Crystal, Symmetry, System, Theory, Remark, Absolute Seebeck coefficient S(T = 600 K) at doping level N = 1e+18 cm⁻³ [uV/K], Absolute Seebeck coefficient S(T = 600 K) at doping level N = 1e+19 cm⁻³ [uV/K], Absolute Seebeck coefficient S(T = 600 K) at doping level N = 1e+20 cm⁻³ [uV/K]
ZnSnSb2, I-42d, electrons, r²SCAN with spin–orbit coupling, "The undoped crystal's own electrons and holes change the coefficient by 10 μV/K or more up to 10¹⁹ per cm³ at 600 K and up to 10¹⁹ at 900 K, and the second set's often at heavier doping and lower temperature too. Those values hang on the gap, and on giving electrons and holes the same relaxation time. r2SCAN usually makes a gap too narrow", -155, -244, -151